First-principles data

AlP0.625As0.375/aluminum phosphide (substrate: AlP(001)) by HSE06 + spin-orbit coupling → CBM of AlP relative to AlP0.625As0.375 -0.0308 eV, VBM of AlP0.625As0.375 relative to AlP 0.328 eV, theoretical Eg(AlAs0.375P0.625) 1.95 eV, theoretical Eg(AlP) 2.25 eV
Y2Pd3AlSi4 in P-4m2 by DFT-r2SCAN → interband imaginary permittivity ε″ at 3 eV 13, interband imaginary permittivity ε″ at 5 eV 8.2
CuCo11O16 in P2/m by r2SCAN+U → elastic tensor component C11 346 GPa, elastic tensor component C12 126 GPa, elastic tensor component C13 178 GPa, elastic tensor component C22 343 GPa, elastic tensor component C23 173 GPa, elastic tensor component C33 296 GPa
BaFe2Si2 in I4/mmm by r2SCAN + spin-orbit coupling → anisotropy constant K 0.60 MJ/m³, magnetic anisotropy energy (MAE) 0.19 meV per magnetic atom
BaCuSiTe3 in Pc by r2SCAN+rVV10 → distance to the convex hull 14 meV atom⁻¹, cohesive energy 3.90 eV per atom, density ρ 5.46 g/cm3, formation energy with SOC -0.780 eV per atom [observed: BaCuSiTe3 (monoclinic): density = 5.444 g/cm³ (from X-ray cell)]
Zr3TaC2 in C2/m by DFT-r2SCAN (remark: doubtful: the cells may differ in a second way, such as a distortion that only some of them made, so their differences needn't come from the stated change) → energy relative to the P-3m1 ordering -13.59 meV atom⁻¹
In2Te3 in Fmm2 by rev-vdW-DF2 → ΔEf -0.21 eV per atom [observed: In2Te3 (F-43m): formation enthalpy = -47 kcal/mol (298 K)]
Ca5MgAu6 in Immm by DFT-r2SCAN → D(EF) 0.60 per eV per atom
Ta2WSiC4 in P3m1, -1.6% isotropic strain within the (0001) plane by HSEsol → near-Fermi-level density of states (DOS, window half-width ≈ 0.2 eV) 0.343 states/eV per atom, ΔE vs. the undeformed cell 7.243 meV atom⁻¹, average in-plane stress (tensile positive) -6.135 GPa
Rb3YSc2Se6 in C2/m by DFT-HSE06 → theoretical band gap 2.44 eV
Li2GeO3 in Cmc21 by r2SCAN+D3 → G (polycrystalline average) 45.2 GPa, isotropic Young's modulus 114 GPa, orientation-averaged Poisson's ratio 0.261, elastic stiffness c11 139 GPa, elastic stiffness c12 51.0 GPa, elastic stiffness c13 52.7 GPa
Mg2Rh3Ge2 in R-3m by DFT-r2SCAN → near-Fermi-level density of states (DOS, window half-width ≈ 0.4 eV) 0.391 states/eV per atom
MgCdSe2 in P3m1, Se on Cd's site by r2SCAN+rVV10 with HSE06 band edges (remark: further charges may be stable) → (2+/+) CTL above the VBM 0.29 eV, (2+/+) CTL below the CBM 2.07 eV, (+/0) CTL above the VBM 0.71 eV, donor ionization energy (+/0) 1.65 eV, (0/2-) CTL above the VBM 1.82 eV, (0/2-) CTL below the CBM 0.54 eV
CuSeF in C2/m by r2SCAN+rVV10 → K/G 2.96, longitudinal speed of sound 3.17 km/s, shear wave velocity 1.53 km/s, average speed of sound 1.72 km/s, Debye temp. 204 K, κ_min 0.55 W/(m K)
glassy aluminum-hafnium-oxygen (25 at.% Al, 12.5 at.% Hf and 62.5 at.% O), interstitial Ag, avg. over sites by DFT-HSE06 (remark: this method failed its lab check; a learned potential made the glass) → acceptor ionization energy (0/-) 4.00 eV, (0/-) CTL below the CBM 1.73 eV, (3+/+) CTL above the VBM 0.71 eV, (3+/+) CTL below the CBM 5.02 eV, (+/-) CTL above the VBM 4.40 eV, (+/-) CTL below the CBM 1.33 eV
Na5Er4Si4O16F in I-4 by DFT-r2SCAN (remark: signs depend on the cell's orientation) → electronic part of the linear electro-optic coefficient r63 0.00 pm/V, electronic part of the linear electro-optic coefficient r41 0.00 pm/V, electronic part of the linear electro-optic coefficient r51 0.04 pm/V
RhSnS3 in P21/m by r2SCAN+rVV10 → C_abs/V of a small sphere in water (400–700 nm) 13 μm²/μm³, C_abs/V of a small sphere in water (700–1350 nm) 3.0 μm²/μm³
SrSiP2 in I-42d, p-type carriers by r2SCAN + spin-orbit coupling → (PF/τ)_max (300 K) 2.9 ×10¹⁰ W/(m K² s), (PF/τ)_max (600 K) 7.7 ×10¹⁰ W/(m K² s), (PF/τ)_max (900 K) 17 ×10¹⁰ W/(m K² s)
C5H6BrClN4 in C2/c by r2SCAN+rVV10 → b-axis hole effective mass 16 mₑ, valence-band hole effective mass at an angle of 7° to a 26 mₑ
LaCoSn in C2/m by DFT-r2SCAN → bulk modulus B0 53 GPa
Fe2OF3 in Cmcm by r2SCAN+U → Fe 3d PDOS per atom integrated over occupied states 5.9, occupied Fe 3d band center relative to the valence band maximum -5.34 eV, O 2p PDOS per atom integrated over occupied states 5.2, occupied O 2p band center relative to the valence band maximum -3.72 eV, F 2p PDOS per atom integrated over occupied states 5.7, occupied F 2p band center relative to the valence band maximum -5.89 eV
Ag2Ni3F8 in C2/m by r2SCAN+U → K/G 4.18, longitudinal speed of sound 4.17 km/s, shear wave velocity 1.77 km/s, average speed of sound 2.01 km/s, Debye temp. 250 K, κ_min 0.75 W/(m K)
film of anti-ThCr2Si2-type La2BiO2(101) on cubic cadmium sulfide (110) by r2SCAN+rVV10 (remark: this method failed a lab check: work of separation) → W_sep 0.870 J m⁻²
film of D0a TaNi3(100) on hexagonal LaZn5(11-21) by r2SCAN+rVV10 → W_sep 3.56 J m⁻², shortest interfacial contact distance 2.44 Å, work function of TaNi3 minus that of LaZn5 1.23 eV